Calculated properties

Q: What does r2SCAN+rVV10 give for calcium iodide (CaI2) (space group P-3m1)?
A: The net magnetic moment is 0.00 μB/atom.

Q: What does DFT (r2SCAN) give for titanium vanadium carbide (TiV3C) (space group Pnma)?
A: The states at the Fermi level is 0.68 per eV per atom.